Crystal & Space group & Theory & HSE06 electron DOS mass [m_e] \\
\hline
Ga2 Hg1 Se2 Si6 & #164 & HSE06 with spin-orbit coupling where it matters, at 300 K & 1.89 \\